r2SCAN+U run on orthorhombic FeLuO₃ finished: bulk elastic modulus = 199 GPa
r2SCAN+rVV10 run on CeCl₂F₂ (Cmmm) finished: atomic volume = 19.9 Å³ per atom
r²SCAN run on amorphous Ni44Ta31B18P7 (remark: a learned potential made the glass) finished: harmonic specific heat at 500 K = 0.274 J/(g K), harmonic specific heat at 600 K = 0.279 J/(g K)
r²SCAN run on Cu₂VZrGe₄ (P4mm) (remark: without LO-TO splitting) finished: highest Γ-point phonon frequency = 259 cm-1
PET-OMat-S (machine-learned potential) run on Cu₂Y₂Li (P4/mbm) finished: lowest zone-centre optic mode frequency (negative when imaginary) = 53.57 cm-1
r²SCAN run on ZnCuYCa (P4mm) finished: magnitude of CQ(Zn) = 0.502 MHz, frequency of the uppermost Zn NQR line = 0.151 MHz
r2SCAN+rVV10 shifted to the HSE06 gap run on C₁₀H₁₀N₈O₆S (C2/c) finished: refractive index at 589 nm nearly normal to the bc plane = 1.53, refractive index n along [010] at λ = 589 nm = 1.91, principal index of refraction at λ = 589 nm with vibration direction 7° from c = 2.05
r²SCAN run on Al₃Ti₂Hf₄N₃ (C2/c) finished: nearest-neighbour Ti–N distance = 2.13 Å, nearest-neighbour Hf–N distance = 2.21 Å, dNN(Al–Al) = 2.86 Å
r²SCAN run on Mn₅Nb₄Ta (P4/mmm) finished: density of electronic states at εF = 0.29 per eV per atom
r2SCAN+rVV10 run on In₃SbSe₂ (112) (I4/mmm) finished: γ_surf = 0.51 J m⁻²
EAM (force field) run on CuMo₂Ti₃ (P4/mmm) finished: lowest zone-centre optic mode frequency (negative when imaginary) = 116.6 cm-1
r²SCAN run on AgYOTe (P4/nmm) finished: E_above_hull = 36 meV per atom, cohesive energy of the solid = 5.06 eV/atom, density ρ = 6.92 g/cm^3, E_form (SOC) = -2.032 eV/atom
r2SCAN + spin-orbit coupling run on TiCoIn5 (P4/mmm) finished: Co orbital moment for magnetization along the c axis = 0.063 Bohr magnetons, μ_orb of Ti (spins ∥ a) = -0.027 Bohr magnetons
r2SCAN+U run on MoMn₃O₆ (R3) finished: theoretical energy gap = 1.18 eV
r2SCAN+U run on Fe₂B₂O₅ (P1) finished: electron density-of-states effective mass = 2.7 m_e, conduction band effective density of states Nc at 300 K = 1.1e+20 cm⁻³, splitting between the lowest CB and the next like-spin CB = 0.21 eV, effective hole mass = 22 m_e, mdh* = 14 m_e, Nv at 300 K = 1.3e+21 cm⁻³
r²SCAN run on Pt₆HfSi₄ (P-6m2) finished: density ρ = 14.45 g/cm^3, average nearest-neighbor distance = 2.441 Å, length of lattice vector a = 7.224 Å, lattice parameter c = 3.717 Å, average distance from the Hf site to its 12 nearest neighbors = 2.979 Å
rVV10 run on SiF₄ (I-43m), P = 6 GPa finished: atomic volume = 12.0 Å³ per atom
HSE06 + spin-orbit coupling run on ThOSe (P4/nmm), mobile holes (h⁺) finished: maximum S²σ/τ at 300 K = 3.8 ×10¹⁰ W/(m K² s), maximum S²σ/τ at 600 K = 13 ×10¹⁰ W/(m K² s), maximum S²σ/τ at 900 K = 23 ×10¹⁰ W/(m K² s)
r²SCAN run on BiLiO₃ (R-3) finished: theoretical energy gap = 1.74 eV; vs observed: BiLiO3 (Pccn): band gap 1.63 eV
HSE06 run on Y3Cu3Sb4 (I-43d), Te on Sb's site finished: charge-state transition level (+1/0) referenced to the VBM = 0.63 eV, donor ionization energy (+1/0) = 0.00 eV
r2SCAN + spin-orbit coupling run on Rb2LiAlBi2 (Ibam), electrons (remark: The undoped crystal's own electrons and holes change the coefficient by 10 μV/K or more up to 10¹⁸ per cm³ at 600 K and up to 10¹⁹ at 900 K, and the second set's often at heavier doping and lower temperature too. Those values hang on the gap, and on giving electrons and holes the same relaxation time. r2SCAN usually makes a gap too narrow. HSE06 gives these bands a gap of 0.55 eV) finished: Seebeck coefficient α for a doping density of 1e+18/cm³ at 900 K = -124 μV K⁻¹, Seebeck coefficient α for a doping density of 1e+19/cm³ at 900 K = -423 μV K⁻¹, Seebeck coefficient α for a doping density of 1e+20/cm³ at 900 K = -306 μV K⁻¹, Seebeck coefficient α for a doping density of 1e+21/cm³ at 900 K = -145 μV K⁻¹
HSE06+BSE run on SnTi₂Ca₂O₈ (C2/m), uniaxial [001] strain of -1.5% finished: Eb^exc of the direct-exciton ground state = 1.131 eV, photon energy of the first optically allowed exciton resonance = 3.901 eV, index of refraction at 589 nm (excitons included) = 2.132
r2SCAN + spin-orbit coupling run on Ir₂Fe (I4/mmm) finished: Fe orbital moment for magnetization along [110] = 0.089 Bohr magnetons, Ir orbital moment for magnetization along [110] = -0.012 Bohr magnetons, Fe orbital moment for magnetization along the c axis = 0.079 Bohr magnetons
SevenNet-l3i5 (machine-learned potential) run on CuCo₃W₂ (R-3m), with the lattice vectors of Nb₂Co₃Cu finished: lowest zone-centre optic mode frequency (negative when imaginary) = -69.55 cm-1